{"formula": "Li3BrICl", "sg": "Cc", "case": "+0.75% biaxial strain in the (100) plane", "xc": "DFT (PBEsol)", "lowest Γ-point phonon frequency excluding acoustic modes (imaginary reported as negative) [1/cm]": 34.72, "⟨ε∞⟩": 2.955, "orientationally averaged refractive index in the long-wavelength limit": 1.719}
{"formula": "PbMg2SeTe2", "sg": "Cm", "xc": "MACE-MPA-0 (machine-learned potential)", "lowest Γ-point phonon frequency excluding acoustic modes (imaginary reported as negative) [1/cm]": 24.80}
{"formula": "Al3PSb2", "sg": "Imm2", "xc": "DFT (r2SCAN)", "lowest Γ-point phonon frequency excluding acoustic modes (imaginary reported as negative) [1/cm]": 71.58, "mean κ_lat (T = 300 K) [W/(m·K)]": 37.94, "Tr(κL)/3 at 300 K with zero isotopic mass variance [W/(m·K)]": 38.97}
{"formula": "ordered Hg0.6Zn0.4S", "sg": "R3m", "xc": "DFT (r2SCAN)", "lowest Γ-point phonon frequency excluding acoustic modes (imaginary reported as negative) [1/cm]": 16.81, "lattice thermal conductivity perpendicular to the c axis at 300 K [W/(m·K)]": 0.878}
{"formula": "SrPt2Cu3", "sg": "P6/mmm", "xc": "SevenNet-l3i5 (machine-learned potential)", "lowest Γ-point phonon frequency excluding acoustic modes (imaginary reported as negative) [1/cm]": 67.03}
{"formula": "GaAl5P5As", "sg": "Cm", "case": "biaxially strained by +2% in the (001) plane, cell otherwise fixed", "xc": "DFT (PBEsol)", "lowest Γ-point phonon frequency excluding acoustic modes (imaginary reported as negative) [1/cm]": 83.36, "⟨ε∞⟩": 9.046, "orientationally averaged refractive index in the long-wavelength limit": 3.008}
{"formula": "KGaSnS4", "sg": "I-4", "case": "-1.5% biaxial strain in the (001) plane", "xc": "DFT (r2SCAN)", "lowest Γ-point phonon frequency excluding acoustic modes (imaginary reported as negative) [1/cm]": 69.36, "⟨ε∞⟩": 4.412, "orientationally averaged refractive index in the long-wavelength limit": 2.100, "ne − no": -0.035}
{"formula": "MgSc2SnO6", "sg": "R3", "xc": "rigid-ion Morse (force field)", "lowest Γ-point phonon frequency excluding acoustic modes (imaginary reported as negative) [1/cm]": 205.0}
{"formula": "Cd3SnSe4", "sg": "I-42m", "case": "+2% [100] uniaxial strain", "xc": "MACE-MPA-0 (machine-learned potential)", "lowest Γ-point phonon frequency excluding acoustic modes (imaginary reported as negative) [1/cm]": 28.52}
{"formula": "ZrNi5", "sg": "Cmmm", "case": "+0.8% [010] uniaxial strain", "xc": "hybrid DFT (HSE06)", "lowest Γ-point phonon frequency excluding acoustic modes (imaginary reported as negative) [1/cm]": 134.5}
{"formula": "V2ZnN", "sg": "P63/mmc", "xc": "SG4", "lowest Γ-point phonon frequency excluding acoustic modes (imaginary reported as negative) [1/cm]": 89.58}
{"formula": "AlB2PAs2", "sg": "Imm2", "xc": "PET-OMat-S (machine-learned potential)", "lowest Γ-point phonon frequency excluding acoustic modes (imaginary reported as negative) [1/cm]": 163.8, "mean κ_lat (T = 300 K) [W/(m·K)]": 96.08, "Tr(κL)/3 at 300 K with zero isotopic mass variance [W/(m·K)]": 97.05}
{"formula": "TiAl2Si", "sg": "I-4m2", "xc": "DFT (PBEsol)", "lowest Γ-point phonon frequency excluding acoustic modes (imaginary reported as negative) [1/cm]": 208.8}
{"formula": "ScGe2NbO8", "sg": "I-4", "xc": "DFT (r2SCAN)", "lowest Γ-point phonon frequency excluding acoustic modes (imaginary reported as negative) [1/cm]": 155.7, "mean κ_lat (T = 300 K) [W/(m·K)]": 7.641, "lattice thermal conductivity perpendicular to the c axis at 300 K [W/(m·K)]": 8.808, "κph ∥ c at 300 K [W/(m·K)]": 5.307, "Tr(κL)/3 at 300 K with zero isotopic mass variance [W/(m·K)]": 7.708}
{"formula": "VIrCo", "sg": "P63/mmc", "case": "+1.5% biaxial strain in the (0001) plane", "xc": "MACE-MPA-0 (machine-learned potential)", "lowest Γ-point phonon frequency excluding acoustic modes (imaginary reported as negative) [1/cm]": 77.55}
{"formula": "hexagonal VSi2", "case": "(11-20) in-plane biaxial strain of +2%", "xc": "DFT (r2SCAN)", "lowest Γ-point phonon frequency excluding acoustic modes (imaginary reported as negative) [1/cm]": 158.4}
{"formula": "ordered BeSiP1.5Sb0.5", "sg": "C2", "xc": "PET-OMAD-S (machine-learned potential)", "lowest Γ-point phonon frequency excluding acoustic modes (imaginary reported as negative) [1/cm]": 124.9}
{"formula": "Cu2HgSiSe4", "sg": "I-42m", "xc": "DFT (r2SCAN)", "lowest Γ-point phonon frequency excluding acoustic modes (imaginary reported as negative) [1/cm]": 35.06, "mean κ_lat (T = 300 K) [W/(m·K)]": 1.604, "lattice thermal conductivity perpendicular to the c axis at 300 K [W/(m·K)]": 1.780, "Tr(κL)/3 at 300 K with zero isotopic mass variance [W/(m·K)]": 1.614}
{"formula": "CrIr3", "sg": "Pm-3m", "case": "(110) in-plane biaxial strain of -0.75%", "xc": "PET-OMat-S (machine-learned potential)", "lowest Γ-point phonon frequency excluding acoustic modes (imaginary reported as negative) [1/cm]": 113.5}
{"formula": "ordered Ga0.75Al0.25As0.5Sb0.5", "sg": "P3m1", "case": "(11-20) in-plane biaxial strain of -3%", "xc": "DFT (r2SCAN)", "lowest Γ-point phonon frequency excluding acoustic modes (imaginary reported as negative) [1/cm]": 34.52}
{"formula": "Ru2NiAl2", "sg": "I4mm", "xc": "PET-OMat-S (machine-learned potential)", "lowest Γ-point phonon frequency excluding acoustic modes (imaginary reported as negative) [1/cm]": 135.7}
{"formula": "CdGaAsS", "sg": "R3m", "xc": "BEEF-vdW", "lowest Γ-point phonon frequency excluding acoustic modes (imaginary reported as negative) [1/cm]": 49.60}
{"formula": "TiPt2Ga", "sg": "P63/mmc", "xc": "SevenNet-l3i5 (machine-learned potential)", "lowest Γ-point phonon frequency excluding acoustic modes (imaginary reported as negative) [1/cm]": 32.93}
{"formula": "Cs2NaTa3O9", "sg": "P-3m1", "xc": "DFT (PBEsol)", "remark": "doubtful: two programs disagree under PBEsol", "lowest Γ-point phonon frequency excluding acoustic modes (imaginary reported as negative) [1/cm]": -157.9}
{"formula": "AuCd5Ga4", "sg": "R-3m", "xc": "DFT (PBEsol)", "lowest Γ-point phonon frequency excluding acoustic modes (imaginary reported as negative) [1/cm]": 12.08}
{"formula": "ordered Sc0.75In0.25N", "sg": "I4/mmm", "xc": "DFT (PBEsol)", "lowest Γ-point phonon frequency excluding acoustic modes (imaginary reported as negative) [1/cm]": 169.2, "mean κ_lat (T = 300 K) [W/(m·K)]": 16.36, "lattice thermal conductivity perpendicular to the c axis at 300 K [W/(m·K)]": 17.21, "κph ∥ c at 300 K [W/(m·K)]": 14.67, "Tr(κL)/3 at 300 K with zero isotopic mass variance [W/(m·K)]": 16.37}
{"formula": "Ti4NbC4", "sg": "I4/m", "xc": "DFT (PBEsol)", "lowest Γ-point phonon frequency excluding acoustic modes (imaginary reported as negative) [1/cm]": 181.3}
{"formula": "ScRhNiGa", "sg": "F-43m", "xc": "PET-OMat-S (machine-learned potential)", "lowest Γ-point phonon frequency excluding acoustic modes (imaginary reported as negative) [1/cm]": 135.6}
{"formula": "SrAuO2", "sg": "C2/m", "xc": "PET-OMAD-S (machine-learned potential)", "lowest Γ-point phonon frequency excluding acoustic modes (imaginary reported as negative) [1/cm]": 52.74, "mean κ_lat (T = 300 K) [W/(m·K)]": 4.372, "Tr(κL)/3 at 300 K with zero isotopic mass variance [W/(m·K)]": 4.388}
{"formula": "Sc3Mn2Pd", "sg": "P4/mmm", "xc": "SevenNet-0 (machine-learned potential)", "remark": "doubtful: it relaxed to a cell whose proportions differ from the given one's by over 8%", "lowest Γ-point phonon frequency excluding acoustic modes (imaginary reported as negative) [1/cm]": 50.17}
{"formula": "BaPtAlSn2", "sg": "Imm2", "case": "on the lattice of BaPtInSn2", "xc": "MACE-MPA-0 (machine-learned potential)", "lowest Γ-point phonon frequency excluding acoustic modes (imaginary reported as negative) [1/cm]": 48.34}
{"formula": "ZnLi3", "sg": "Pm-3m", "case": "keeping the ZnAg3 lattice", "xc": "DFT (PBEsol)", "lowest Γ-point phonon frequency excluding acoustic modes (imaginary reported as negative) [1/cm]": 186.3}